With DFT (r2SCAN), we obtain for orthorhombic ZnPtMg in Cmcm, orthorhombic a unit cell volume of 187.3 Å³, a number of formula units Z of 4 and a volume per atom of 15.61 Å³.
With MACE-MPA-0 (machine-learned potential), we obtain for orthorhombic ordered SrSn0.75Si0.125Ge0.125 in Fmm2, orthorhombic a unit cell volume (64 atoms) of 2137 Å³ and a volume per atom of 33.39 Å³.
With vdW-DF3-opt2, we obtain for C18H10S2 in P21/c a unit cell volume of 601.3 Å³ and a number of atoms in the cell of 60.
Calculations on orthorhombic HgCd2Te3 in Cmc21, orthorhombic with PET-OMAD-S (machine-learned potential) yield a unit cell volume of 824.7 Å³ and a number of formula units Z of 4.
With DFT (r2SCAN), we obtain for orthorhombic SnAu2Ag in Pmm2, orthorhombic a unit cell volume of 151.4 Å³, a number of formula units Z of 2 and a volume per atom of 18.92 Å³.
Calculations on rhombohedral BiHg2Br in R-3m, rhombohedral with DFT (r2SCAN) yield a unit cell volume (hexagonal axes) of 362.6 Å³, a number of atoms in the cell of 12 and a volume per atom of 30.22 Å³.
Calculations on orthorhombic SnFeNa2S4 in Fmm2, orthorhombic with PET-OMat-S (machine-learned potential) yield a unit cell volume of 810.9 Å³ and a number of formula units Z of 4.
With DFT (PBEsol), we obtain for monoclinic CdN6 in C2, monoclinic a unit cell volume of 406.4 Å³, a number of formula units Z of 4 and a volume per atom of 14.51 Å³.
With r²SCAN+rVV10, we obtain for tetragonal Ni5GeSi in P4/mmm, tetragonal a unit cell volume (7 atoms) of 79.60 Å³.
Calculations on RuIrSi2 in P4/mmm with PET-OMAD-S (machine-learned potential) yield a unit cell volume (Z = 1) of 50.85 Å³.
Calculations on FeNiF6 in R-3 with DFT (r2SCAN) yield a unit cell volume (hexagonal axes, Z = 3) of 278.6 Å³.
With DFT (r2SCAN), we obtain for tetragonal Au4Pd2Ba in I4/mmm, tetragonal a unit cell volume (14 atoms) of 280.2 Å³ and a volume per atom of 20.01 Å³.
With hybrid DFT (HSE06), we obtain for tetragonal Cu2Ni5Cr in I4/mmm, tetragonal (remark: doubtful: it relaxed to a cell whose proportions differ from the given one's by over 8%) a unit cell volume (16 atoms) of 189.5 Å³ and a volume per atom of 11.84 Å³.
With rev-vdW-DF2, we obtain for monoclinic Al2InSc2N5 in C2/m, monoclinic a unit cell volume of 211.7 Å³ and a number of formula units Z of 2.
Calculations on tetragonal CoHfAs2 in P4/nmm, tetragonal with DFT (r2SCAN) yield a unit cell volume (Z = 2) of 127.6 Å³.
Calculations on C2H9N4S4P in Cc with MACE-MPA-0+D3(BJ) (machine-learned potential) yield a unit cell volume (Z = 4) of 1014 Å³.
Calculations on NiAs-type aluminium arsenide with SCAN yield a unit cell volume of 72.15 Å³ and a number of formula units Z of 2.
With DFT (PBE), we obtain for monoclinic NiPdSi2 in P21, monoclinic a unit cell volume (Z = 2) of 104.7 Å³ and a volume per atom of 13.08 Å³.
With DFT (r2SCAN), we obtain for tetragonal NiHf2 in I4/mcm, tetragonal a unit cell volume of 212.7 Å³, a number of atoms in the cell of 12 and a volume per atom of 17.72 Å³.
With rVV10, we obtain for trigonal yttrium monobromide (YBr) in P-3m1, trigonal a unit cell volume (4 atoms) of 122.8 Å³.
Calculations on tetragonal Ni6SiS2 in I4mm, tetragonal with DFT (r2SCAN) yield a unit cell volume of 214.9 Å³ and a number of atoms in the cell of 18.
With DFT (r2SCAN), we obtain for trigonal ScY2S3 in P-3m1, trigonal a unit cell volume of 119.7 Å³, a number of formula units Z of 1 and a volume per atom of 19.95 Å³.
Calculations on tetragonal AuCo in P4/mmm, tetragonal with MACE-MPA-0 (machine-learned potential) yield a unit cell volume (Z = 1) of 29.28 Å³.
Calculations on cubic Ni3CoSi8 in Pm-3m, cubic with DFT (PBE) yield a unit cell volume (Z = 1) of 158.2 Å³.
With hybrid DFT (HSE06), we obtain for Tl4Nb2S11 in P-1 a unit cell volume of 955.1 Å³ and a number of atoms in the cell of 34.
Calculations on cubic Sn2Cs2Se2S3 in P-43m, cubic with DFT (r2SCAN) yield a unit cell volume of 769.3 Å³ and a number of formula units Z of 2.
With MACE-MPA-0 (machine-learned potential), we obtain for tetragonal zinc aluminate (ZnAl2O4) in P-42m, tetragonal a unit cell volume of 84.94 Å³, a number of formula units Z of 1 and a volume per atom of 12.13 Å³.
With hybrid DFT (HSE06), we obtain for rhombohedral C3Si7 in R3m, rhombohedral (remark: doubtful: this method may have relaxed the cell to another structure than the given one) a unit cell volume (hexagonal axes) of 427.5 Å³, a number of atoms in the cell of 30 and a volume per atom of 14.25 Å³.
With OFR2, we obtain for KSc2NbO6 in R3 a unit cell volume (hexagonal axes) of 380.7 Å³ and a number of formula units Z of 3.
With DFT-LDA, we obtain for cubic hafnium oxysulfide (HfOS) in P213, cubic a unit cell volume (12 atoms) of 175.4 Å³.
With DFT (r2SCAN), we obtain for trigonal IrPbCsH6 in P3m1, trigonal a unit cell volume of 141.1 Å³ and a number of atoms in the cell of 9.
With DFT (r2SCAN), we obtain for orthorhombic Sn2CeBaS6 in Pmc21, orthorhombic a unit cell volume of 982.0 Å³, a number of atoms in the cell of 40 and a volume per atom of 24.55 Å³.